PET-OMat-S (machine-learned potential) gives KNaAg2C4N4 (P2/m) a frequency of the lowest Γ-point optical mode (negative values denote imaginary frequencies) of 27.55 1/cm.
r2SCAN meta-GGA gives Vac_N⁰ in ZnGa2GeN4 (#121) a vacancy-induced change in total magnetic moment of 1 Bohr magnetons.